Simulation summary

crystal	symmetry	functional	other spins edge below the valence band top [eV]	other spins edge above the conduction band bottom [eV]
Ag1 Br6 Pu1 Rb2	P2$_{1}$/c, no. 14	r²SCAN+U	0.41	1.59